## Sr2CuTcO5 [Pmmm]
DFT (r2SCAN) results
volume of the conventional unit cell: 118.4 Å³
number of atoms in the cell: 9

## PbSi$_3$C$_4$ [#156]
DFT (PBE) results
unit-cell volume (8 atoms): 98.61 Å³

## Mg$_3$Nb$_2$ [#166]
hybrid DFT (HSE06) results
cell volume (hexagonal axes): 297.3 Å³
number of atoms in the cell: 15

## HfTi3V2N6 [Pmm2]
MACE-MPA-0 (machine-learned potential) results
volume of the unit cell: 116.4 Å³
number of formula units Z: 1
volume per atom: 9.700 Å³

## La$_2$CuPtAu$_2$Ge$_4$ [#21]
hybrid DFT (HSE06) results
cell volume V: 396.8 Å³
number of formula units Z: 2

## Y$_4$Cu$_3$Zn [#123]
MACE-MPA-0 (machine-learned potential) results
conventional cell volume: 173.8 Å³
number of formula units Z: 1
volume per atom: 21.72 Å³

## wurtzite InSb
DFT (PBEsol) results
unit cell volume (Z = 2): 138.6 Å³

## LiBiUS4 [Imma]
r2SCAN+rVV10 results
cell volume: 722.7 Å³
number of atoms in the cell: 28
volume per atom: 25.81 Å³